First-principles data

Calculations on Ti2Sc2O7 in Fd-3m with the Bethe-Salpeter equation (on r2SCAN's bands) yield a BSE binding energy of the lowest singlet exciton of 0.320 eV, an energy of the first bright exciton relative to the lowest singlet exciton of 0.000 meV, an energy of the first non-dark singlet exciton relative to the lowest singlet of 0.000 meV, a first bright exciton's total oscillator strength of 0.39 per nm³, a polarization-maximized oscillator strength of the lowest bright excitonic transition of 0.39 per nm³ and a singlet–triplet energy gap ΔEST of 48.4 meV.
Calculations on SnCa6O8 in Fm-3m with the Bethe-Salpeter equation (on r2SCAN's bands) yield a BSE binding energy of the lowest singlet exciton of 0.444 eV, a singlet–triplet energy gap ΔEST of 120.5 meV, a polarization-maximized oscillator strength of the lowest bright excitonic transition of 1.75 per nm³, a first bright exciton's total oscillator strength of 1.75 per nm³, an energy of the first non-dark singlet exciton relative to the lowest singlet of 0.000 meV and an energy of the first bright exciton relative to the lowest singlet exciton of 0.000 meV.